First-principles data

Task: estimate the r2SCAN meta-GGA result for lanthanum nickel arsenide (La2NiAs2) [#194].
Answer: net magnetic moment 0.00 μB/formula unit